## AgBa2NaH6 [Fm-3m]
r2SCAN results
volume: 15 Å^3/atom

## In2PtZr6 [P-62m]
r2SCAN results
elastic constant C11: 176 GPa
elastic constant C12: 79.3 GPa
elastic constant C13: 71.8 GPa
elastic constant C33: 162 GPa
elastic constant C44: 57.9 GPa

## Sc5YN6 [C2/m], H at an interstitial site, in the growth that favours it most
r2SCAN with HSE06 band edges results
formation energy for E_F in the middle of the band gap: 0.94 eV

## Pb6MoO12B2 [Cmcm]
r2SCAN+rVV10 results
first moment of the normalized lead partial phonon density of states: 85 cm⁻¹
first moment of the normalized molybdenum partial phonon density of states: 276 cm⁻¹
first moment of the normalized boron partial phonon density of states: 872 cm⁻¹
first moment of the normalized oxygen partial phonon density of states: 408 cm⁻¹

## La4Si3 [I-43d]
r2SCAN results
CIE L*: 73
CIELAB a*: -1
b* (CIELAB color): 0.00
chroma C*: 1

## Rb2LiInF6 [Fm-3m]
r2SCAN results
volume: 15 Å^3/atom

## SrMg2O3 [Immm]
r2SCAN results
wavenumber of the most intense infrared band: 444 cm⁻¹
infrared intensity I_IR of the strongest IR-active phonon: 806 km/mol
total integrated IR intensity: 3402 km/mol
maximum polar-mode LO frequency ω_LO: 679 cm⁻¹

## Pb2Cu(BO3)2 [P21/c]
r2SCAN+U results
Cu atomic magnetic moment μ(Cu): 0.70 μ_B

## CoPt(001) contact to t-ZrO2(001), lattice match 2
r2SCAN+rVV10 with HSE06 band edges results
remark: this method failed a lab check: a barrier's change between two metals on one substrate
Schottky barrier to the conduction band: 1.32 eV
Schottky barrier to the valence band: 4.38 eV

## Zn2HgSeTe2 [Imm2], +0.5% uniaxial strain along [010]
HISS results
theoretical energy gap: 1.4 eV

## SnKRbS3 [P-1]
r2SCAN+rVV10 results
formation energy per atom: -1.1 eV atom⁻¹

## beta-tungsten diphosphide, +4.5% shear strain between [010] and [100]
PBEsol results
density of states N(E) averaged over approximately E_F ± 0.2 eV: 0.180 states/eV per atom
intraband plasma frequency ω_p (isotropic average): 2.285 eV
(ρλ)_avg over directions: 41.18 10⁻¹⁶ Ω m²
ΔE vs. the undeformed cell: 12.40 meV per atom
τ: 6.088 GPa

## Al4Ag3CuLa2 [P-4m2]
r2SCAN results
formation energy per atom: -0.4 eV atom⁻¹

## TaRbP2O8 [C2/m], +1.5% uniaxial strain along [001]
AM05 results
theoretical energy gap: 3.5 eV

## KErO2 [R-3m], interstitial Er
HSE06 results
remark: further charges may be stable; 4f levels left out
(3+/2+) charge transition level above the VBM: 4.31 eV
(3+/2+) charge transition level below the CBM: 1.33 eV
(2+/1+) charge transition level above the VBM: 4.76 eV
(2+/1+) charge transition level below the CBM: 0.88 eV

## Al3PtLa2 [R-3m], at 0.5 GPa
PBEsol results
volume: 20 Å^3/atom

## GaAlP2 [P-4m2], holes
r2SCAN + SOC results
Seebeck coefficient (1e+18 cm⁻³ doping, 600 K): 656 uV/K
Seebeck coefficient (1e+19 cm⁻³ doping, 600 K): 459 uV/K
Seebeck coefficient (1e+20 cm⁻³ doping, 600 K): 266 uV/K
Seebeck coefficient (1e+21 cm⁻³ doping, 600 K): 99 uV/K

## strontium zinc oxide [Pnma]
PBEsol, with HSE06's band energies results
μ_amb: 7.9 cm² V⁻¹ s⁻¹

## ordered MoS0.5Te1.5 [P-3m1]
rVV10 results
remark: without LO-TO splitting
highest-frequency Γ mode without LO–TO splitting: 370 cm⁻¹

## (101)-oriented Ga2Y5O2 surface [Imma]
r2SCAN results
surface energy per unit area: 1.1 J/m2

## CeBi2Cu2O4S2 [I4/mmm]
r2SCAN results
total magnetic moment per atom: 0.0 μB per atom

## amorphous Si-N (11 at.% N, balance Si, mass density 2.247 g cm⁻³)
r2SCAN+rVV10 results
remark: a learned potential made the glass; this method failed its lab check; its conductivities tend to be low
600 K thermal conductivity by the Allen-Feldman (AF) method: 0.789 W m⁻¹ K⁻¹

## cubic lithium antimonide
r2SCAN results
rigidity modulus: 28.0 GPa
E: 65.7 GPa
Poisson ratio: 0.17
crystallographic density D_x: 3.38 g/cm³
bulk modulus: 33.6 GPa
A^U: 3.2
expt.: density 3.29 g/cm³ (β)

## RuWV4 [P4/mmm]
r2SCAN results
rigidity modulus: 87.0 GPa
E: 233 GPa
Poisson ratio: 0.34
crystallographic density D_x: 9.94 g/cm³
bulk modulus: 243 GPa
A^U: 0.49

## Bi2Sb4O8Te [P-1]
PBEsol results
lowest Γ-point phonon frequency excluding acoustic modes (imaginary reported as negative): 52.40 cm⁻¹
relative permittivity ε_r (electronic contribution, averaged over directions): 7.708
long-wavelength index of refraction (isotropic average): 2.776

## ZrSc4P5 [P63/mmc], spin-orbit: if heavy
r2SCAN results
ω_log (r2SCAN, with any SOC correction): 20.8 meV
defect-free London length λ_L calculated with r2SCAN, including the spin-orbit correction if any: 122 nm
intrinsic coherence length ξ_0 (r²SCAN, SOC-corrected where applicable): 30 nm
spread of the SC gap Δ(k) over the FS (r2SCAN, incl. any SOC correction): 67 %
λ⟨ω²⟩ (r2SCAN, with any SOC correction): 458 meV²

## CaIn2 [P63/mmc], holes
r2SCAN + SOC results
remark: The undoped crystal's own electrons and holes change the coefficient by 10 μV/K or more up to 10²⁰ per cm³ at 300 K, up to 10²¹ at 600 K and up to 10²¹ at 900 K, and the second set's often at heavier doping and lower temperature too. Those values, of which some even have their sign reversed, hang on the overlap, and on giving electrons and holes the same relaxation time. r2SCAN can close a real gap. HSE06 gives these bands no gap
largest ratio of power factor to scattering time at room temperature: 1.3 ×10¹⁰ W/(m K² s)
largest ratio of power factor to scattering time at 600 K: 3.3 ×10¹⁰ W/(m K² s)
largest ratio of power factor to scattering time at 900 K: 4.6 ×10¹⁰ W/(m K² s)

## PtCoGe [P21/m]
r2SCAN results
principal EFG component V_zz at the Co site: 3.74 ×10²¹ V/m²
magnitude of C_Q(Co): 38.0 MHz
highest NQR transition frequency for Co: 8.06 MHz
principal EFG component V_zz at the Ge site: -3.07 ×10²¹ V/m²
EFG asymmetry (Ge): 0.44

## La2OSeF2 [R-3m], H at an interstitial site, in the growth that favours it most
r2SCAN with HSE06 band edges results
formation energy for E_F in the middle of the band gap: 1.17 eV

## Co7Hf4Ge6 [Im-3m], In-for-Hf substitution, 1 in 8
PBEsol results
substitution energy: 2.6 eV

## amorphous La0.49Hf0.31Al0.2O1.66
r2SCAN+rVV10 results
remark: a learned potential made the glass
Cahill-Pohl lower limit to the thermal conductivity at room temperature: 0.80 W m⁻¹ K⁻¹
Cahill-Pohl minimum thermal conductivity at high temperature: 0.87 W m⁻¹ K⁻¹
longitudinal speed of sound: 4.63 km/s
transverse sound velocity: 2.33 km/s

## Zn2Rh4MgSi [P4/mmm]
r2SCAN results
N(E_F): 0.27 per eV per atom